magnesium palladium antimonide (Mg2PdSb) (No. 225) was studied in r2SCAN, where its unit cell volume (Z = 4) equals 309.8 Å³.

rubidium zinc phosphide (RbZnP) (No. 187) was studied in r2SCAN, where its unit cell volume (Z = 1) equals 78.33 Å³ and its volume per atom equals 26.11 Å³.

BaHgO2 (R-3m) was studied in PBE, where its unit cell volume (hexagonal axes, 12 atoms) equals 300.1 Å³ and its volume per atom equals 25.01 Å³.

monoclinic wolframite scandium niobate was studied in LDA, where its unit cell volume equals 133.0 Å³ and its number of formula units Z equals 2.

Within r2SCAN+rVV10, lithium orthoborate (No. 62) is found to have a unit cell volume of 255.6 Å³, a number of atoms in the cell of 28 and a volume per atom of 9.130 Å³.

the Mn-Co-Ni compound Mn2CoNi (No. 47) was studied in PBE, where its unit cell volume (Z = 1) equals 44.82 Å³.

Within r2SCAN, cadmium manganese oxide (Cd2MnO4) (No. 139) is found to have a unit cell volume (14 atoms) of 158.1 Å³.

Within r2SCAN, ordered Hf0.5Ti0.5O2 (No. 11) is found to have a unit cell volume of 128.6 Å³ and a number of atoms in the cell of 12.